Simulation summary

* Y2Co3Ge [#194]: DFT (r2SCAN) formation energy -0.3 eV/atom
* Mg6Cu7 [#166]: DFT (r2SCAN) mean Bader basin volume (Mg) 7.1 Å³, mean Bader basin volume (Cu) 21.4 Å³
* Ag2BaGeS4(001) (I-42m)/Ag3PS4(100) (Pmn2_1) interface: r2SCAN+rVV10 work of separation 0.620 J/m², shortest distance across 2.54 Å, interface dipole -0.108 eV
* SrCaP2 [#189]: r2SCAN+rVV10 vibrational free energy (50 K) 36 meV/atom, vibrational free energy (100 K) 33 meV/atom, vibrational free energy (200 K) 17 meV/atom, vibrational free energy (298 K) -10 meV/atom, vibrational free energy (600 K) -133 meV/atom, vibrational free energy (1000 K) -356 meV/atom